DFT results

1. Pt5Cu3 [P1, no. 1]: DFT-r2SCAN energy above hull 38 meV/atom, cohesive energy 5.14 eV/atom, states at Fermi level 0.88 per eV per atom, unenhanced Sommerfeld coefficient 16.64 mJ/(mol K²), density 17.25 g/cm³, formation energy with spin-orbit coupling -0.117 eV/atom
2. CaIrGe2 [Cmcm, no. 63]: DFT-r2SCAN energy above hull 23 meV/atom, cohesive energy 4.89 eV/atom, states at Fermi level 0.42 per eV per atom, unenhanced Sommerfeld coefficient 3.96 mJ/(mol K²), density 7.84 g/cm³, formation energy with spin-orbit coupling -0.638 eV/atom
3. HfTaMnFe [P4mm, no. 99]: DFT-r2SCAN energy above hull 82 meV/atom, cohesive energy 5.64 eV/atom, states at Fermi level 0.25 per eV per atom, unenhanced Sommerfeld coefficient 2.32 mJ/(mol K²), density 13.23 g/cm³, formation energy with spin-orbit coupling -0.101 eV/atom
4. Ru2AlSi [Fm-3m, no. 225], under uniaxial strain of -0.5% in the [110] direction: PBEsol+DMFT electronic heat capacity coefficient γ 4.244 mJ/(mol K²)
5. BaSrRhO4 [I4mm, no. 107]: DFT-r2SCAN energy above hull 32 meV/atom, cohesive energy 5.12 eV/atom, states at Fermi level 0.34 per eV per atom, unenhanced Sommerfeld coefficient 5.67 mJ/(mol K²), density 6.43 g/cm³
6. Ni5O4S [P63/mmc, no. 194]: harmonic phonons (r²SCAN, with PBEsol+U's Born charges) ratio of the lowest phonon gap's upper edge to its lower (1 if there is no gap) by r2SCAN 1, zero-point energy by r2SCAN 52.2 meV per atom, vibrational entropy at 298 K by r2SCAN 214 J/(mol K), harmonic heat capacity at 298 K by r2SCAN 212 J/(mol K)
7. Sc2NiTl [P4/mmm, no. 123]: PBEsol+DMFT electronic heat capacity coefficient γ 5.568 mJ/(mol K²)
8. ScZrGe [P4/nmm, no. 129]: DFT-r2SCAN energy above hull 64 meV/atom, cohesive energy 5.28 eV/atom, states at Fermi level 0.58 per eV per atom, unenhanced Sommerfeld coefficient 4.08 mJ/(mol K²), density 5.54 g/cm³
9. hexagonal Be3N2: PET-OMAD-S (machine-learned potential) lowest optical phonon at the zone centre (negative if imaginary) 236.6 cm⁻¹, mean linear thermal expansion coefficient at 300 K 4.043 10⁻⁶/K, thermal expansion coefficient across the c axis at 300 K 7.666 10⁻⁶/K, thermal expansion coefficient along the c axis at 300 K -3.205 10⁻⁶/K, mean Grüneisen parameter at 300 K 0.809, heat capacity at constant pressure at 300 K 67.25 J/(mol K) [experiment: Be3N2 (Ia-3): linear thermal expansion coefficient = 2.5 10⁻⁶/K; Be3N2 (α, cubic, Ia-3): heat capacity = 15.38 cal/(mol K) (298 K)]
10. BeSO4 [I-4, no. 82]: DFT-r2SCAN isochoric heat capacity (50 K) 10.2 J/(mol K), isochoric heat capacity (100 K) 28.8 J/(mol K), isochoric heat capacity (200 K) 59.4 J/(mol K), isochoric heat capacity (298 K) 83.4 J/(mol K), isochoric heat capacity (600 K) 122.4 J/(mol K), isochoric heat capacity (1000 K) 138.0 J/(mol K) [experiment: heat capacity = 85.7 J/(mol K) (tetragonal, single crystal, 298 K)]
11. Fe4HfSi3 [P4/mmm, no. 123]: PBEsol+DMFT electronic heat capacity coefficient γ 7.600 mJ/(mol K²)
12. CuTaTe2 [P21/m, no. 11]: DFT-r2SCAN energy above hull 54 meV/atom, cohesive energy 4.38 eV/atom, states at Fermi level 0.31 per eV per atom, unenhanced Sommerfeld coefficient 2.88 mJ/(mol K²), density 9.25 g/cm³, formation energy with spin-orbit coupling -0.279 eV/atom